DFT results

compound  space group  case  theory  result
half-Heusler MgPtSb  -  -  r²SCAN  Mg root mean square displacement (1D RMSD) at 0 K 0.057 Å; Pt root mean square displacement (1D RMSD) at 0 K 0.033 Å; Sb root mean square displacement (1D RMSD) at 0 K 0.035 Å
rhombohedral Ga3O3(PO4)  R3m  p-type conduction  r²SCAN + spin-orbit coupling  thermopower at 300 K for a doping level of 1e+18 cm⁻³ 766 uV/K; thermopower at 300 K for a doping level of 1e+19 cm⁻³ 568 uV/K; thermopower at 300 K for a doping level of 1e+20 cm⁻³ 370 uV/K; thermopower at 300 K for a doping level of 1e+21 cm⁻³ 176 uV/K
rhombohedral K2MgRh2O6  R-3  -  r²SCAN  avg. Bader charge (K) 0.85 e; avg. Bader charge (Mg) 1.74 e; avg. Bader charge (Rh) 1.58 e; avg. Bader charge (O) -1.10 e
TaSi5C6  P3m1  -  PET-OMat-S (machine-learned potential)  mean atomic volume 11 Å³/atom
monoclinic C14H16FeN2O6  P2_1/c  -  r²SCAN+rVV10  E_hull 154 meV per atom; cohesive energy 4.95 eV/atom; volumetric mass density 1.74 g cm⁻³
BaPb4S5  Immm  -  HSE  calculated band gap 1.6 eV
tetragonal La2YSnN  P4/mmm  -  SCAN  average DOS within approximately ±0.2 eV of the Fermi level 0.693 states/eV per atom
monoclinic Li2CeAcTe4  P2/m  -  r²SCAN+rVV10 shifted to the HSE06 gap  n_∞ 2.58; ε_inf 6.67; RI at 589 nm 2.83; static electronic birefringence 0.062; birefringence at a wavelength of 589 nm 0.081; optical absorption edge at 1 μm⁻¹ (direct transitions only) 2.56 eV